Computed values

Compound  Symmetry  Theory  Result
Co2AgCu4  C2/m  EAM (force field)  unit cell volume 177.1 Å³; number of formula units Z 2; volume per atom 12.65 Å³
intermetallic HfZr$_{3}$Ni$_{4}$Sn$_{4}$  P$\bar{4}$3m  PET-OMAD-S (machine-learned potential)  unit cell volume 222.8 Å³; number of formula units Z 1
YTi3Fe6Co2  P3m1  DFT-r2SCAN  unit cell volume (Z = 1) 168.1 Å³
InSbS  C2/m  r²SCAN+D3(BJ)  conventional cell volume 354.4 Å³; number of atoms in the cell 12; volume per atom 29.53 Å³
Al4AsSb3  Pc  DFT-HSE06  unit-cell volume (16 atoms) 441.8 Å³
Pb$_{3}$ZnSTe$_{3}$  Amm2  DFT-r2SCAN  cell volume (16 atoms) 517.3 Å³
rock salt LiBr  -  DFT (LDA)  cell volume 149.8 Å³; number of atoms in the cell 8; volume per atom 18.72 Å³
tin arsenide Sn$_{3}$As$_{4}$  P6$_{3}$/m  PET-OMAD-S (machine-learned potential)  unit cell volume (14 atoms) 438.4 Å³